Computed values

We ran r2SCAN+rVV10 on tetragonal YbOBr (P4/nmm) (T/K = 300) and found that its lattice thermal conductivity κ_L of an individual 100 nm crystallite along the a axis is 6.9 W/m·K, its intragranular κ_lat along the b axis (grain size 100 nm) is 6.9 W/m·K and its intragrain lattice thermal conductivity along c for a grain size of 100 nm is 0.43 W/m·K.

We ran HSE06 + SOC on the InₓAl₁₋ₓP (x = 0.875)/InₓAl₁₋ₓAs (x = 0.5) heterojunction (substrate: InP(001)) and found that its electron barrier from In₀.₈₇₅Al₀.₁₂₅P into In₀.₅Al₀.₅As is 0.057 eV, its hole barrier from In₀.₈₇₅Al₀.₁₂₅P into In₀.₅Al₀.₅As is -0.201 eV, its computed band gap E_g of In₀.₈₇₅Al₀.₁₂₅P is 1.573 eV and its computed band gap E_g of In₀.₅Al₀.₅As is 1.429 eV.

When trigonal GaGeCN (P3m1) (temperature: 300) is calculated with Boltzmann equation in r2SCAN, the r2SCAN direction-averaged lattice thermal conductivity κ_L at 300 K is 179.5 W/m·K, the 300 K lattice thermal conductivity (LTC) in the lowest-κ direction from r2SCAN Boltzmann transport calculations is 162.77 W/m·K, the ratio of maximum to minimum directional lattice thermal conductivity at 300 K from the Boltzmann transport equation with the r2SCAN functional is 1.15, the mean fractional phonon linewidth at T = 300 K from r²SCAN Boltzmann transport calculations is 0.20 % and the fractional contribution of intermode tunnelling to κ_ph at T = 300 K from the phonon Boltzmann equation in r2SCAN is 0.00 %.

We ran HSE06 on orthorhombic yttrium zirconium scandium phosphide Y₂ZrScP₂ (Immm) (biaxially strained by -0.8% in the (001) plane) and found that its lowest optical phonon frequency at Γ (imaginary shown as negative) is 122.9 cm⁻¹.

When hexagonal Y₃PdIn₅ intermetallic (P6̄2m) (uniaxial strain ε = -0.75% along [11̄00]) is calculated with optPBE-vdW, the N(E) within ~0.2 eV of E_F is 0.326 states/eV per atom.

When a (112̄0) slab of ruthenium boride RuB (with a thickness of about 7 Å) is calculated with PBEsol+DMFT, the largest persistent d-electron local moment in the paramagnet is 0.161 μ_B, the maximum short-time (τ = 0) d-shell moment is 1.510 μ_B and the m*/m_band is 1.196.

When orthorhombic Al₂PSbO₈ (Cmmm) is calculated with HSE06, the lowest optical phonon frequency at Γ (imaginary shown as negative) is 183.2 cm⁻¹.

When Rh4ZnGa3 (R-3m) is calculated with r2SCAN, the N(E_F) is 0.17 per eV per atom.